Simulation summary

## Mg<sub>4</sub>Pd<sub>2</sub>GaAl (space group P-6m2, No. 187)
optB86b-vdW results
cell volume V: 143.8 Å³
number of formula units Z: 1
volume per atom: 17.98 Å³

## TiS2 (space group P-3m1)
LDA results
unit cell volume (3 atoms): 51.64 Å³

## Sr<sub>3</sub>CaHg (space group Cm, No. 8)
r2SCAN results
cell volume: 887.0 Å³
number of atoms in the cell: 20

## Ti<sub>2</sub>SiPb (space group Pmmm, No. 47)
PET-MAD-S 1.6 (machine-learned potential) results
remark: doubtful: the cell's symmetry or starting geometry may have kept it from a lower structure
volume of the unit cell: 71.80 Å³
number of atoms in the cell: 4
volume per atom: 17.95 Å³

## RuFe<sub>4</sub> (space group Fmmm, No. 69)
MACE-MPA-0 (machine-learned potential) results
unit cell volume: 249.8 Å³
number of atoms in the cell: 20

## ordered In<sub>1.75</sub>Al<sub>0.25</sub>NP (space group P3m1, No. 156)
PBEsol results
volume of the unit cell: 311.8 Å³
number of atoms in the cell: 16

## Sr<sub>4</sub>Al<sub>5</sub>Zn (space group Amm2, No. 38)
PBEsol results
remark: doubtful: it relaxed to a cell whose proportions differ from the given one's by over 8%
cell volume: 555.6 Å³
number of formula units Z: 2

## Ti2Nb (space group Pmmn)
r2SCAN results
volume of the unit cell (Z = 4): 210.8 Å³

## ordered In<sub>0.75</sub>Ga<sub>0.25</sub>Te<sub>0.25</sub>Se<sub>0.75</sub> (space group P3m1, No. 156)
PET-OMat-S+D3(BJ) (machine-learned potential) results
volume of the conventional unit cell: 235.0 Å³
number of atoms in the cell: 8

## Nb<sub>4</sub>N<sub>5</sub> (space group I4/m, No. 87)
MACE-MPA-0 (machine-learned potential) results
unit cell volume: 206.1 Å³
number of atoms in the cell: 18

## Sc<sub>5</sub>Bi<sub>4</sub>S (space group I4/mmm, No. 139)
PET-OMat-S (machine-learned potential) results
unit cell volume: 513.6 Å³
number of atoms in the cell: 20
volume per atom: 25.68 Å³

## ZrNbPd2Ga2 (space group Pm)
r2SCAN results
unit cell volume (6 atoms): 97.21 Å³

## Li3ClI2 (space group Imm2)
MACE-MPA-0 (machine-learned potential) results
cell volume: 348.3 Å³
number of formula units Z: 2
volume per atom: 29.03 Å³

## SnGeIn<sub>2</sub>S<sub>5</sub> (space group R3m, No. 160)
r²SCAN+rVV10 results
cell volume (hexagonal axes): 619.9 Å³
number of atoms in the cell: 27
volume per atom: 22.96 Å³

## InBAs<sub>2</sub> (space group P3m1, No. 156)
PBE results
cell volume (4 atoms): 84.47 Å³

## SrIBr (space group P-3m1)
vdW-DF-cx results
volume of the conventional unit cell (Z = 2): 244.7 Å³